{"formula": "Mn3OF8", "sg": "Cc", "xc": "r2SCAN+U shifted to the HSE06 gap", "calculated onset–gap separation (E_onset − E_gap) [eV]": 0.10, "photon energy at which the direct absorption coefficient reaches 10 μm⁻¹ [eV]": 2.67, "direct optical absorption coefficient α at λ = 589 nm [per μm]": 0.00, "ideal solar cell efficiency for a 0.5 μm thick absorber with direct absorption only [%]": 11.1}
{"formula": "NaCuGa2Se4", "sg": "I-4", "xc": "r2SCAN shifted to the HSE06 gap", "calculated onset–gap separation (E_onset − E_gap) [eV]": 0.13, "photon energy at which the direct absorption coefficient reaches 10 μm⁻¹ [eV]": 2.77, "direct optical absorption coefficient α at λ = 589 nm [per μm]": 3.1, "ideal solar cell efficiency for a 0.5 μm thick absorber with direct absorption only [%]": 23.4}
{"formula": "orthorhombic GdVO3", "xc": "r2SCAN+U shifted to the HSE06 gap", "calculated onset–gap separation (E_onset − E_gap) [eV]": 0.03, "photon energy at which the direct absorption coefficient reaches 10 μm⁻¹ [eV]": 3.03, "direct optical absorption coefficient α at λ = 589 nm [per μm]": 0.00, "ideal solar cell efficiency for a 0.5 μm thick absorber with direct absorption only [%]": 14.1}
{"formula": "AgZnF5", "sg": "P-1", "xc": "r2SCAN shifted to the HSE06 gap", "calculated onset–gap separation (E_onset − E_gap) [eV]": 0.23, "photon energy at which the direct absorption coefficient reaches 10 μm⁻¹ [eV]": 1.76, "direct optical absorption coefficient α at λ = 589 nm [per μm]": 13, "ideal solar cell efficiency for a 0.5 μm thick absorber with direct absorption only [%]": 24.7}
{"formula": "GaAl2Te3", "sg": "C2/m", "xc": "r2SCAN+rVV10 shifted to the HSE06 gap", "calculated onset–gap separation (E_onset − E_gap) [eV]": 0.29, "photon energy at which the direct absorption coefficient reaches 10 μm⁻¹ [eV]": 3.05, "direct optical absorption coefficient α at λ = 589 nm [per μm]": 0.49, "ideal solar cell efficiency for a 0.5 μm thick absorber with direct absorption only [%]": 16.5}
{"formula": "Bi2NiPtO6", "sg": "R3", "xc": "r2SCAN+U shifted to the HSE06 gap", "calculated onset–gap separation (E_onset − E_gap) [eV]": 0.19, "photon energy at which the direct absorption coefficient reaches 10 μm⁻¹ [eV]": 3.20, "direct optical absorption coefficient α at λ = 589 nm [per μm]": 0.00, "ideal solar cell efficiency for a 0.5 μm thick absorber with direct absorption only [%]": 9.0}
{"formula": "Na3Tl3VCl8", "sg": "R-3m", "xc": "r2SCAN+U+rVV10 shifted to the HSE06 gap", "calculated onset–gap separation (E_onset − E_gap) [eV]": 2.22, "photon energy at which the direct absorption coefficient reaches 10 μm⁻¹ [eV]": 4.86, "direct optical absorption coefficient α at λ = 589 nm [per μm]": 0.00, "ideal solar cell efficiency for a 0.5 μm thick absorber with direct absorption only [%]": 2.0}
{"formula": "Na4ScNp3S8", "sg": "R-3m", "xc": "r2SCAN shifted to the HSE06 gap", "calculated onset–gap separation (E_onset − E_gap) [eV]": 0.14, "photon energy at which the direct absorption coefficient reaches 10 μm⁻¹ [eV]": 1.73, "direct optical absorption coefficient α at λ = 589 nm [per μm]": 25, "ideal solar cell efficiency for a 0.5 μm thick absorber with direct absorption only [%]": 29.2}
{"formula": "C11H11BF2O3S", "sg": "P-1", "xc": "r2SCAN+rVV10 shifted to the HSE06 gap", "calculated onset–gap separation (E_onset − E_gap) [eV]": 0.10, "photon energy at which the direct absorption coefficient reaches 10 μm⁻¹ [eV]": 3.11, "direct optical absorption coefficient α at λ = 589 nm [per μm]": 0.00, "ideal solar cell efficiency for a 0.5 μm thick absorber with direct absorption only [%]": 3.2}
{"formula": "CdGa2Po4", "sg": "I-4", "xc": "r2SCAN+rVV10 shifted to the HSE06 gap", "calculated onset–gap separation (E_onset − E_gap) [eV]": 0.08, "photon energy at which the direct absorption coefficient reaches 10 μm⁻¹ [eV]": 1.92, "direct optical absorption coefficient α at λ = 589 nm [per μm]": 30, "ideal solar cell efficiency for a 0.5 μm thick absorber with direct absorption only [%]": 22.3}
{"formula": "CsMgRuCl6", "sg": "P312", "xc": "r2SCAN+rVV10 shifted to the HSE06 gap", "calculated onset–gap separation (E_onset − E_gap) [eV]": 0.02, "photon energy at which the direct absorption coefficient reaches 10 μm⁻¹ [eV]": 4.20, "direct optical absorption coefficient α at λ = 589 nm [per μm]": 0.00, "ideal solar cell efficiency for a 0.5 μm thick absorber with direct absorption only [%]": 8.8}
{"formula": "YAg2InS4", "sg": "Imma", "xc": "r2SCAN shifted to the HSE06 gap", "calculated onset–gap separation (E_onset − E_gap) [eV]": 0.41, "photon energy at which the direct absorption coefficient reaches 10 μm⁻¹ [eV]": 2.93, "direct optical absorption coefficient α at λ = 589 nm [per μm]": 5.8, "ideal solar cell efficiency for a 0.5 μm thick absorber with direct absorption only [%]": 23.9}
{"formula": "Ag3PuBr7", "sg": "Cm", "xc": "r2SCAN+rVV10 shifted to the HSE06 gap", "calculated onset–gap separation (E_onset − E_gap) [eV]": 0.02, "photon energy at which the direct absorption coefficient reaches 10 μm⁻¹ [eV]": 1.19, "direct optical absorption coefficient α at λ = 589 nm [per μm]": 5.7, "ideal solar cell efficiency for a 0.5 μm thick absorber with direct absorption only [%]": 32.3}
{"formula": "Li3RaAs2", "sg": "C2/m", "xc": "r2SCAN shifted to the HSE06 gap", "calculated onset–gap separation (E_onset − E_gap) [eV]": 0.70, "photon energy at which the direct absorption coefficient reaches 10 μm⁻¹ [eV]": 2.25, "direct optical absorption coefficient α at λ = 589 nm [per μm]": 6.0, "ideal solar cell efficiency for a 0.5 μm thick absorber with direct absorption only [%]": 14.2}
{"formula": "LiMn3CrO8", "sg": "R3m", "xc": "r2SCAN+U shifted to the HSE06 gap", "calculated onset–gap separation (E_onset − E_gap) [eV]": 0.03, "photon energy at which the direct absorption coefficient reaches 10 μm⁻¹ [eV]": 3.04, "direct optical absorption coefficient α at λ = 589 nm [per μm]": 0.00, "ideal solar cell efficiency for a 0.5 μm thick absorber with direct absorption only [%]": 10.2}
{"formula": "wurtzite GaSb", "sg": "P63mc", "xc": "r2SCAN+rVV10 shifted to the HSE06 gap", "calculated onset–gap separation (E_onset − E_gap) [eV]": 0.25, "photon energy at which the direct absorption coefficient reaches 10 μm⁻¹ [eV]": 2.12, "direct optical absorption coefficient α at λ = 589 nm [per μm]": 8.7, "ideal solar cell efficiency for a 0.5 μm thick absorber with direct absorption only [%]": 20.2}
{"formula": "CoSI", "sg": "C2/m", "xc": "r2SCAN+rVV10 shifted to the HSE06 gap", "calculated onset–gap separation (E_onset − E_gap) [eV]": 0.30, "photon energy at which the direct absorption coefficient reaches 10 μm⁻¹ [eV]": 1.91, "direct optical absorption coefficient α at λ = 589 nm [per μm]": 20, "ideal solar cell efficiency for a 0.5 μm thick absorber with direct absorption only [%]": 22.5}
{"formula": "Ca2SnS3", "sg": "P-3m1", "xc": "r2SCAN shifted to the HSE06 gap", "calculated onset–gap separation (E_onset − E_gap) [eV]": 0.42, "photon energy at which the direct absorption coefficient reaches 10 μm⁻¹ [eV]": 3.44, "direct optical absorption coefficient α at λ = 589 nm [per μm]": 0.00, "ideal solar cell efficiency for a 0.5 μm thick absorber with direct absorption only [%]": 10.3}
{"formula": "YVSe4", "sg": "P-1", "xc": "r2SCAN+rVV10 shifted to the HSE06 gap", "calculated onset–gap separation (E_onset − E_gap) [eV]": 0.19, "photon energy at which the direct absorption coefficient reaches 10 μm⁻¹ [eV]": 2.27, "direct optical absorption coefficient α at λ = 589 nm [per μm]": 2.7, "ideal solar cell efficiency for a 0.5 μm thick absorber with direct absorption only [%]": 20.9}
{"formula": "Fe2O(BO3)", "sg": "P21/c", "xc": "r2SCAN+U shifted to the HSE06 gap", "calculated onset–gap separation (E_onset − E_gap) [eV]": 0.01, "photon energy at which the direct absorption coefficient reaches 10 μm⁻¹ [eV]": 1.52, "direct optical absorption coefficient α at λ = 589 nm [per μm]": 0.00, "ideal solar cell efficiency for a 0.5 μm thick absorber with direct absorption only [%]": 25.4}
{"formula": "Ag5BiSe4", "sg": "Immm", "xc": "r2SCAN shifted to the HSE06 gap + spin-orbit coupling", "calculated onset–gap separation (E_onset − E_gap) [eV]": 0.25, "photon energy at which the direct absorption coefficient reaches 10 μm⁻¹ [eV]": 1.33, "direct optical absorption coefficient α at λ = 589 nm [per μm]": 39, "ideal solar cell efficiency for a 0.5 μm thick absorber with direct absorption only [%]": 12.2}
{"formula": "Cu4PbP10", "sg": "R3m", "xc": "r2SCAN shifted to the HSE06 gap", "calculated onset–gap separation (E_onset − E_gap) [eV]": 0.75, "photon energy at which the direct absorption coefficient reaches 10 μm⁻¹ [eV]": 2.16, "direct optical absorption coefficient α at λ = 589 nm [per μm]": 6.5, "ideal solar cell efficiency for a 0.5 μm thick absorber with direct absorption only [%]": 13.7}
{"formula": "Sr18Co12O35", "sg": "P1", "xc": "r2SCAN+U shifted to the HSE06 gap", "calculated onset–gap separation (E_onset − E_gap) [eV]": 0.33, "photon energy at which the direct absorption coefficient reaches 10 μm⁻¹ [eV]": 3.34, "direct optical absorption coefficient α at λ = 589 nm [per μm]": 0.00, "ideal solar cell efficiency for a 0.5 μm thick absorber with direct absorption only [%]": 8.3}
{"formula": "CeAg2Sc2S6", "sg": "C2/m", "xc": "r2SCAN shifted to the HSE06 gap", "calculated onset–gap separation (E_onset − E_gap) [eV]": 0.25, "photon energy at which the direct absorption coefficient reaches 10 μm⁻¹ [eV]": 2.47, "direct optical absorption coefficient α at λ = 589 nm [per μm]": 1.7, "ideal solar cell efficiency for a 0.5 μm thick absorber with direct absorption only [%]": 19.6}
{"formula": "ordered Cs0.5Li0.5PuSe2", "sg": "Cmcm", "xc": "r2SCAN+rVV10 shifted to the HSE06 gap", "calculated onset–gap separation (E_onset − E_gap) [eV]": 0.00, "photon energy at which the direct absorption coefficient reaches 10 μm⁻¹ [eV]": 1.91, "direct optical absorption coefficient α at λ = 589 nm [per μm]": 6.1, "ideal solar cell efficiency for a 0.5 μm thick absorber with direct absorption only [%]": 26.6}
{"formula": "BaWN3", "sg": "C2", "xc": "r2SCAN shifted to the HSE06 gap", "calculated onset–gap separation (E_onset − E_gap) [eV]": 0.65, "photon energy at which the direct absorption coefficient reaches 10 μm⁻¹ [eV]": 2.41, "direct optical absorption coefficient α at λ = 589 nm [per μm]": 0.00, "ideal solar cell efficiency for a 0.5 μm thick absorber with direct absorption only [%]": 11.4}
{"formula": "Tl4TeCl2", "sg": "I-42d", "xc": "r2SCAN shifted to the HSE06 gap + spin-orbit coupling", "calculated onset–gap separation (E_onset − E_gap) [eV]": 0.32, "photon energy at which the direct absorption coefficient reaches 10 μm⁻¹ [eV]": 2.12, "direct optical absorption coefficient α at λ = 589 nm [per μm]": 9.6, "ideal solar cell efficiency for a 0.5 μm thick absorber with direct absorption only [%]": 23.6}
{"formula": "wurtz-kesterite Ag2CdSnS4", "xc": "r2SCAN+rVV10 shifted to the HSE06 gap", "calculated onset–gap separation (E_onset − E_gap) [eV]": 0.04, "photon energy at which the direct absorption coefficient reaches 10 μm⁻¹ [eV]": 2.80, "direct optical absorption coefficient α at λ = 589 nm [per μm]": 5.9, "ideal solar cell efficiency for a 0.5 μm thick absorber with direct absorption only [%]": 29.1}
{"formula": "Na3La3PaS8", "sg": "R-3m", "xc": "r2SCAN+rVV10 shifted to the HSE06 gap", "calculated onset–gap separation (E_onset − E_gap) [eV]": 0.19, "photon energy at which the direct absorption coefficient reaches 10 μm⁻¹ [eV]": 4.57, "direct optical absorption coefficient α at λ = 589 nm [per μm]": 1.4, "ideal solar cell efficiency for a 0.5 μm thick absorber with direct absorption only [%]": 19.8}
{"formula": "Ba3PdSn2O9", "sg": "P-3m1", "xc": "r2SCAN shifted to the HSE06 gap", "calculated onset–gap separation (E_onset − E_gap) [eV]": 0.14, "photon energy at which the direct absorption coefficient reaches 10 μm⁻¹ [eV]": 2.79, "direct optical absorption coefficient α at λ = 589 nm [per μm]": 4.8, "ideal solar cell efficiency for a 0.5 μm thick absorber with direct absorption only [%]": 23.0}
{"formula": "BaCaSi", "sg": "Pnma", "xc": "r2SCAN shifted to the HSE06 gap", "calculated onset–gap separation (E_onset − E_gap) [eV]": 0.03, "photon energy at which the direct absorption coefficient reaches 10 μm⁻¹ [eV]": 1.35, "direct optical absorption coefficient α at λ = 589 nm [per μm]": 42, "ideal solar cell efficiency for a 0.5 μm thick absorber with direct absorption only [%]": 21.1}
{"formula": "LiTlCe2S4", "sg": "Cmcm", "xc": "r2SCAN+rVV10 shifted to the HSE06 gap", "calculated onset–gap separation (E_onset − E_gap) [eV]": 0.30, "photon energy at which the direct absorption coefficient reaches 10 μm⁻¹ [eV]": 5.06, "direct optical absorption coefficient α at λ = 589 nm [per μm]": 0.00, "ideal solar cell efficiency for a 0.5 μm thick absorber with direct absorption only [%]": 4.9}